1. monoclinic InTeSe3 (P21/m), free carriers (electrons): r2SCAN+SOC (remark: The undoped crystal's own electrons and holes change the coefficient by 10 μV/K or more up to 10²⁰ per cm³ at 300 K, up to 10²⁰ at 600 K and up to 10²¹ at 900 K, and the second set's often at heavier doping and lower temperature too. Those values, of which some even have their sign reversed, hang on the overlap, and on giving electrons and holes the same relaxation time. r2SCAN can close a real gap. HSE06 gives these bands no gap) Seebeck coefficient at 300 K and a carrier concentration of 1e+18 cm⁻³ 4 μV K⁻¹, Seebeck coefficient at 300 K and a carrier concentration of 1e+19 cm⁻³ 3 μV K⁻¹, Seebeck coefficient at 300 K and a carrier concentration of 1e+20 cm⁻³ 2 μV K⁻¹, Seebeck coefficient at 300 K and a carrier concentration of 1e+21 cm⁻³ -6 μV K⁻¹